DFT results

compound & symmetry & theory & result \\
\hline
Ca3PbGa4O10 & P1, No. 1 & PBEsol & volume of the conventional unit cell (Z = 1) 223.5 Å³ \\
Bi2GaZrVO9 & P1, No. 1 & r2SCAN+rVV10 & volume of the conventional unit cell 359.8 Å³; number of atoms in the cell 28; volume per atom 12.85 Å³ \\
Mg3PN3 & P6_3/mmc, No. 194 & HSE06 & unit cell volume (Z = 2) 180.7 Å³ \\
LaBi2O4I & P4/mmm, No. 123 & r2SCAN & conventional cell volume (Z = 1) 157.3 Å³ \\
ZrSn2Se6 & C2/m, No. 12 & rVV10 & cell volume (18 atoms) 484.2 Å³; volume per atom 26.90 Å³ \\
MgZrTi2C & P4/mmm & r2SCAN & volume of the conventional unit cell 83.55 Å³; number of formula units Z 1; volume per atom 16.71 Å³ \\
V11ReSi4 & P-4m2, No. 115 & r2SCAN & conventional cell volume (Z = 1) 205.3 Å³ \\
Y3Bi5O4 & C2, No. 5 & r2SCAN+D3(BJ)-ATM & unit cell volume 580.7 Å³; number of formula units Z 2 \\
Rb2WI6 & Fm-3m, No. 225 & PET-OMat-S (machine-learned potential) & cell volume (36 atoms) 1575 Å³ \\
Ba2MgN2 & Ibam, No. 72 & r2SCAN & unit-cell volume 389.0 Å³; number of formula units Z 4; volume per atom 19.45 Å³ \\
B2 FeSi & - & MS-B86bl & unit cell volume 20.48 Å³; number of atoms in the cell 2 \\
Hf3Se2 & I4/mmm, No. 139 & r2SCAN+D3(BJ) & unit-cell volume (10 atoms) 209.8 Å³ \\
Rb2La2SSe3 & P3m1 & HSE06 & cell volume V 266.5 Å³; number of formula units Z 1 \\
B2 YZn & - & MS2 & unit cell volume 44.62 Å³; number of atoms in the cell 2; volume per atom 22.31 Å³ \\
Ti2SO3 & Amm2, No. 38 & SevenNet-l3i5 (machine-learned potential) & cell volume V (12 atoms) 150.2 Å³ \\
HgF2·H2O & Cm & r2SCAN+rVV10 & conventional cell volume 134.5 Å³; number of formula units Z 2 \\
Li8HfO6 & R-3, No. 148 & r2SCAN & unit cell volume (hexagonal axes) 393.8 Å³; number of formula units Z 3 \\
α-quartz GeO2 & - & revPBE+D3 & unit cell volume (9 atoms) 121.9 Å³; volume per atom 13.55 Å³ \\
AlP & P-6m2, No. 187 & r2SCAN & unit cell volume 33.13 Å³; number of atoms in the cell 2; volume per atom 16.56 Å³ \\
RbBeF3 & P2_12_12_1, No. 19 & r2SCAN & cell volume (20 atoms) 323.5 Å³ \\
Ba3CaTe4 & Cmmm, No. 65 & PBEsol & volume of the unit cell 626.7 Å³; number of formula units Z 2 \\
MgGe2As2 & I4_1/amd, No. 141 & r2SCAN & conventional cell volume (Z = 4) 490.0 Å³ \\
Sr2HfRuO6 & I4/m, No. 87 & PBEsol & volume of the unit cell (Z = 2) 253.4 Å³ \\
Gd2Ti2O7 & Fd-3m, No. 227 & r2SCAN & unit cell volume (Z = 8) 1054 Å³; volume per atom 11.98 Å³ \\